TM gives hexagonal LuPo [P63/mmc] a volume of the conventional unit cell (4 atoms) of 118.2 Å³.
DFT-r2SCAN predicts that cubic OsLaRa2O6 [Fm-3m] (remark: not the ground state) has a cell volume V of 652.9 Å³ and a number of atoms in the cell of 40.
GFN1-xTB (tight binding) predicts that Al4As3P [P-43m] has a conventional cell volume of 172.4 Å³, a number of formula units Z of 1 and a volume per atom of 21.55 Å³.
DFT-r2SCAN predicts that tetragonal Rh2MoW [I4/mmm] has a volume of the conventional unit cell of 116.4 Å³ and a number of atoms in the cell of 8.